First-principles data

CaZrSiGeO7 in P1
functional: rigid-ion Morse (force field)
unit-cell volume: 144.4 Å³
number of formula units Z: 1